Computed values

We ran DFT-PBEsol on Mo2Re2ZnAl (space group Cm) and found that its volume of the unit cell (Z = 2) is 175.1 Å³.
We ran DFT-PBEsol on CaMg2S3 (space group C2/m) and found that its cell volume V (Z = 4) is 456.7 Å³.
When ZrNiCuAl (space group P-3m1) is calculated with r2SCAN+rVV10, the unit cell volume is 118.1 Å³, the number of formula units Z is 2 and the volume per atom is 14.76 Å³.
We ran r2SCAN+D3(BJ) on SiP (space group R-3m) and found that its volume of the unit cell (hexagonal axes, 12 atoms) is 242.9 Å³ and its volume per atom is 20.24 Å³.